Calculated properties

Q: What does r²SCAN+U give for Mn2 Nd2 O7 (P21)?
A: The unit-cell volume is 514.8 Å³ and the number of formula units Z is 4.

Q: What does DFT-PBEsol give for Cd1 Li2 O4 Si1 (C2/m)?
A: The unit cell volume (16 atoms) is 154.6 Å³ and the volume per atom is 9.661 Å³.

Q: What does DFT-PBE give for Mn1 Si1 Ta1 (Pnma)?
A: The cell volume V (Z = 4) is 167.6 Å³.

Q: What does DFT-r2SCAN give for Hf3TiRu2 (Amm2)?
A: The conventional cell volume (12 atoms) is 211.3 Å³.

Q: What does PET-MAD-S 1.6 (machine-learned potential) give for Ga4InAl2N7 (R3m)?
A: The conventional cell volume (hexagonal axes, 42 atoms) is 399.0 Å³.

Q: What does DFT-PBEsol give for B2 Ca1 Se6 Sr2 (C2/m)?
A: The cell volume is 556.3 Å³, the number of atoms in the cell is 22 and the volume per atom is 25.28 Å³.

Q: What does SevenNet-l3i5 (machine-learned potential) give for As3 Cd4 Rb1 (R-3m)?
A: The volume of the conventional unit cell (hexagonal axes, Z = 3) is 682.2 Å³.

Task: estimate the r²SCAN+D3(BJ) result for chalcopyrite CuAlSe2.
Answer: cell volume V (Z = 4) 340.1 Å³

Task: estimate the DFT-r2SCAN result for Ir1 Zn1 (P-6m2).
Answer: unit cell volume (Z = 1) 27.70 Å³

Q: What does PET-OMAD-S (machine-learned potential) give for Ag1 In1 Sn2 (C2/m) (remark: doubtful)?
A: The cell volume V is 190.6 Å³ and the number of formula units Z is 2.

Q: What does DFT-PBEsol give for ordered Mo0.5W0.5Fe3Si2 (I4/mmm)?
A: The volume of the conventional unit cell is 266.7 Å³, the number of atoms in the cell is 24 and the volume per atom is 11.11 Å³.

Q: What does HISS give for Au3 Cu5 In1 (Imm2)?
A: The unit cell volume (Z = 2) is 268.4 Å³.

Task: estimate the DFT-r2SCAN result for FeCuB2 (Imm2).
Answer: unit cell volume 72.39 Å³ and number of atoms in the cell 8

Q: What does SevenNet-l3i5 (machine-learned potential) give for Al1 Ni7 (I4/mmm)?
A: The volume of the conventional unit cell (16 atoms) is 175.8 Å³.

Q: What does DFT-PBE give for Bi1 Cs1 (P21/c)?
A: The unit cell volume (Z = 16) is 1691 Å³.

Task: estimate the DFT-r2SCAN result for Al1 As1 Ga1 Sb1 (Pmm2).
Answer: unit cell volume 103.6 Å³ and number of formula units Z 1